DFT results

r2SCAN with HSE06 band edges predicts that NbRh3 on CdZnTe2 (110) (remark: this method failed its lab check) has a Schottky barrier to the conduction band of 0.51 eV and a Schottky barrier to the valence band of 0.97 eV.

r2SCAN+rVV10 with HSE06 band edges predicts that an Yb (110) (Fm-3m) contact on CdZnTe2 (100) (P-4m2) [zincblende (110)] (remark: this method failed a lab check: a barrier's change between two metals on one substrate) has a Schottky barrier to the conduction band of 0.117 eV and a Schottky barrier to the valence band of 1.41 eV.

r2SCAN with HSE06 band edges gives Ca on ZnS (110) (remark: this method failed a lab check: a barrier's change between two contacts on one III–V crystal; this method failed a lab check: a barrier's change between two nitrides or other such compounds on Si or Ge) a Schottky barrier to the conduction band of 0.72 eV and a Schottky barrier to the valence band of 2.63 eV.

r2SCAN+rVV10 with HSE06 band edges predicts that a TaAs (001) (I41md) contact on RuGe (100) (P213) (remark: this method failed a lab check: a barrier's change between two metals on one substrate) has a Schottky barrier to the conduction band of 0.32 eV.

r2SCAN+rVV10 with HSE06 band edges gives a TiN (100) (Fm-3m) contact on RbHoS2 (10-14) (R-3m) (remark: this method failed a lab check: a barrier's change between two metals on one substrate; 4f levels left out) a Schottky barrier to the conduction band of 0.52 eV and a Schottky barrier to the valence band of 2.64 eV.

r2SCAN with HSE06 band edges predicts that ZrB2 on AlN (10-10) (remark: this method failed its lab check) has a Schottky barrier to the conduction band of 2.18 eV and a Schottky barrier to the valence band of 3.43 eV.

r2SCAN with HSE06 band edges gives NbSi2 on Ga2AsP (110) (remark: this method failed a lab check: a barrier's change between two contacts on one III–V crystal; this method failed a lab check: a barrier's change between two nitrides or other such compounds on Si or Ge) a Schottky barrier to the conduction band of 0.922 eV and a Schottky barrier to the valence band of 0.885 eV.

r2SCAN with HSE06 band edges gives Pb on AlN (10-10) (remark: this method failed its lab check) a Schottky barrier to the conduction band of 2.53 eV and a Schottky barrier to the valence band of 3.08 eV.

r2SCAN with hybrid band edges gives the a-Y2O3/SiGe insulator-semiconductor interface (remark: a learned potential made the glass; this method failed its lab check) a conduction-band offset ΔEc (Y2O3 relative to SiGe) of 1.813 eV and a valence-band offset ΔEv (barrier for holes) of 2.77 eV.

r2SCAN with HSE06 band edges predicts that TaIr3 on Ge (111) (remark: this method failed its lab check) has a Schottky barrier to the conduction band of 0.64 eV and a Schottky barrier to the valence band of 0.01 eV.

r2SCAN+rVV10 with HSE06 band edges gives a Sc2C (01-11) (P-3m1) contact on NdNbO4 (110) (C2/c) (remark: this method failed a lab check: a barrier's change between two metals on one substrate; 4f levels left out) a Schottky barrier to the conduction band of 0.645 eV and a Schottky barrier to the valence band of 4.54 eV.

r2SCAN+rVV10 with HSE06 band edges gives the WO3 (010) (monoclinic tungsten trioxide structure)/Al (001) interface a Schottky barrier to the conduction band of -0.12 eV.